{"compound": "FFeI6Na4", "space_group": "F-43m, #216", "method": "r²SCAN+U+rVV10", "mean-field transition temperature TMF [K]": 22, "ΘCW [K]": -67, "magnon energy bandwidth [meV]": 4.6}